Crystal & Symmetry & System & Theory & Formation enthalpy [eV atom⁻¹] & measured \\
\hline
TaPaO5 & Pma2, no. 28 & - & DFT (r2SCAN) & -3.48 & - \\
tetragonal Ta$_{3}$Ni$_{4}$Bi$_{2}$ & No. 139 & - & DFT (r2SCAN) & -0.08 & - \\
Sb2Se3 & Pnma & sheet, 1 layer & PBE+D3(BJ) & -0.13 & - \\
triclinic LiMoO$_{2}$(PO$_{4}$) & No. 1 & - & DFT (r2SCAN) & -2.26 & - \\
orthorhombic lithium uranate (Li$_{2}$UO$_{4}$) & No. 55 & - & DFT (r2SCAN) & -2.90 & Li2UO4 (α, Pnma): formation enthalpy = -463.31 kcal/mol (298 K, solution-reaction calorimetry) \\
tetragonal BaHoFe$_{2}$O$_{5}$ & No. 123 & - & DFT (r2SCAN) & -2.57 & - \\
Cs2LiAsO4 & Cmc21 & - & DFT (r2SCAN) & -1.94 & - \\
orthorhombic BaMnSnP$_{2}$ & No. 63 & - & DFT (r2SCAN) & -0.76 & - \\
K2AgBi & Cmcm & - & DFT (PBEsol) & -0.31 & - \\
rhombohedral Ti$_{8}$C$_{5}$ & No. 166 & - & DFT (r2SCAN) & -0.85 & - \\
trigonal strontium arsenide (Sr$_{3}$As$_{2}$) & No. 164 & - & DFT (PBE) & -1.10 & Sr3As2 (phase not stated): formation enthalpy = -147.3 kcal/mol (298 K) \\
trigonal MgHgSe$_{2}$ & No. 156 & - & DFT (PBEsol) & -0.69 & - \\